compound; space group; method; result
Co5 Ge2 Pd3 Si2; Pmm2; DFT-PBE; "unit cell volume 151.6 Å³; number of formula units Z 1"
HfGeO4 (hafnium germanate); I41/a; DFT-r2SCAN; conventional cell volume (Z = 4) 247.7 Å³
Ir2InO6; P-31m; DFT-r2SCAN; "conventional cell volume 104.9 Å³; number of atoms in the cell 9; volume per atom 11.65 Å³"
C6H5NS4; P21/c; r²SCAN+rVV10; "unit-cell volume 848.0 Å³; number of formula units Z 4"